Calculated properties

Compound & Symmetry & System & Theory & Remark & Result \\
\hline
LaCo4Sn12 & Im-3 & - & r²SCAN & - & size of the spin moment per cobalt atom with spin-orbit interaction included 0.72 Bohr magnetons \\
AlMo4S8 & F-43m & (311) surface, ending in S over S, Al (out of AlMo) and 2 Mo & r²SCAN & - & electron work function 5.34 eV \\
Ca2NiTaO6 & P2_1/m & - & r2SCAN+U & - & calculated bandgap 0.00 eV \\
Ge3O3N2 & Cmc2_1 & - & r²SCAN & - & bulk modulus B 214 GPa \\
Tl2Te3 & Cc & - & rev-vdW-DF2 & - & a-axis length 11.980 angstrom; lattice parameter b 6.731 angstrom; lattice constant c 10.297 angstrom; unit cell parameter beta 122.51 degrees \\
MgWS4 & P2/c & -4.5% biaxial strain in the (100) plane & LDA & - & volume 18.9 Å³ per atom \\
Sb3O4F & P2/c & - & derived from diffusion Monte Carlo on cohesion (with LDA's fixed nodes) and from the RPA on formation and cohesion (on r2SCAN's orbitals) & - & RPA underestimation of the cohesive energy 0.15 eV/atom \\
ordered In0.875Al0.125P & F-43m & n-type carriers & r2SCAN with spin–orbit coupling & - & thermopower at 600 K for a doping level of 1e+18 cm⁻³ -305 μV K⁻¹; thermopower at 600 K for a doping level of 1e+19 cm⁻³ -133 μV K⁻¹; thermopower at 600 K for a doping level of 1e+20 cm⁻³ -69 μV K⁻¹ \\
Na2CaUTe4 & P2/m & - & HSE06 & - & calculated bandgap 1.50 eV \\
AcWO4F & C2/m & - & r²SCAN & - & energy above hull (E_hull) 49 meV/atom; crystal binding energy relative to isolated atoms 6.55 eV/atom; volumetric mass density 5.78 g/cm^3; heat of formation with spin-orbit effects included -3.152 eV/atom \\
Ti6Rh5Pt & Immm & - & r²SCAN & - & DOS at the Fermi level (SOC included) 0.92 per eV per atom; cohesion energy calculated with SO coupling 5.76 eV/atom \\
CaMg2BiAs & P3m1 & - & r2SCAN+rVV10 & - & frequency of the highest phonon mode 307 cm^-1; ωLO,max at Γ 281 cm^-1; ⟨ωph⟩ 163 cm^-1; ΘD from the first moment of the phonon DOS 313 K; largest phonon band gap 0 cm^-1; ZPE 30.3 meV/atom \\
C16H10O2S & P-1 & - & r2SCAN+rVV10 & - & bulk modulus B 14 GPa \\
Rb2LiScCl6 & Fm-3m & - & r2SCAN+rVV10 & - & energy above hull (E_hull) 0.0 meV/atom; crystal binding energy relative to isolated atoms 3.96 eV/atom; volumetric mass density 2.89 g/cm^3 \\
LaPd2Au & R-3m & - & PBEsol & without LO-TO splitting & maximum zone-center phonon frequency (no LO-TO splitting) 171 cm^-1 \\
C6H7BrO3 & P2_12_12_1 & Cl-on-O substitution & DD-RSH-CAM & - & E(0/+1) - E_VBM 2.21 eV; E_CBM - E(0/+1) 5.09 eV; E(-1/0) - E_VBM 3.47 eV; E_CBM - E(-1/0) 3.83 eV \\
V6Ga2Al & P-1 & - & r²SCAN & - & L* 78; CIELAB a* (+ red, − green) 2; b* 0.00; CIELAB chroma C* 2 \\
TiVCrFe & P4mm & - & r²SCAN & - & average interband dielectric loss factor ε″ over the 800–2500 nm band 32 \\
MgPd2 & C2/m & - & r²SCAN & metallic, and in good metals electrons carry most of the heat & bulk-to-shear modulus ratio 3.07; longitudinal sound velocity vL 4.65 km/s; vt 2.21 km/s; vm 2.49 km/s; characteristic Debye temperature Θ 298 K; κL,min 0.82 W m-1 K-1 \\
BaNbS3 & P63/mmc & - & r²SCAN & - & average Bader charge of Ba 1.57 e; average Bader charge of Nb 1.83 e; average Bader charge of S -1.13 e \\
NbMoSe4 & R3m & at 8 GPa & rev-vdW-DF2 & - & density of states within about 0.4 eV of the Fermi energy 0.377 states/eV per atom \\
K4Ga2O3(O2)2 & P-1 & - & r²SCAN & - & shear modulus 21 GPa; elastic modulus 52 GPa \\
Li3Zn & Fm-3m & - & PBEsol & - & volume 15.9 Å³ per atom \\
ZnVO3 & P-1 & - & r2SCAN+U & - & Curie temperature (Tc) 18 K; T_MFA 42 K; θCW 42 K; total magnon bandwidth W_mag 41 meV; spin-wave stiffness constant D 26 meV Å²; micromagnetic exchange constant 0.15 pJ/m \\